First-principles data

Task: estimate the r²SCAN result for Sr2Ir4InGe3 (P-4m2).
Answer: strontium 4d density of states at the Fermi energy per eV per strontium atom 0.31, iridium 5d density of states at the Fermi energy per eV per iridium atom 0.41, indium 5s density of states at the Fermi energy per eV per indium atom 0.075, indium 5p density of states at the Fermi energy per eV per indium atom 0.32, germanium 4s density of states at the Fermi energy per eV per germanium atom 0.061 and germanium 4p density of states at the Fermi energy per eV per germanium atom 0.28

Task: estimate the r2SCAN+rVV10 result for La6Si2SbTe3 (C2/m).
Answer: lanthanum 5d density of states at the Fermi energy per eV per lanthanum atom 0.36, lanthanum 4f density of states at the Fermi energy per eV per lanthanum atom 0.040, silicon 3p density of states at the Fermi energy per eV per silicon atom 0.090, antimony 5s density of states at the Fermi energy per eV per antimony atom 0.001, antimony 5p density of states at the Fermi energy per eV per antimony atom 0.059 and tellurium 5s density of states at the Fermi energy per eV per tellurium atom 0.001

Task: estimate the r²SCAN result for AuMn2S4 (Fd-3m).
Answer: manganese 3d density of states at the Fermi energy per eV per manganese atom 0.45, gold 5d density of states at the Fermi energy per eV per gold atom 0.20 and sulfur 3p density of states at the Fermi energy per eV per sulfur atom 0.44

Task: estimate the r²SCAN result for Ag11Sb3 (Amm2).
Answer: silver 4d density of states at the Fermi energy per eV per silver atom 0.029, antimony 5s density of states at the Fermi energy per eV per antimony atom 0.027 and antimony 5p density of states at the Fermi energy per eV per antimony atom 0.33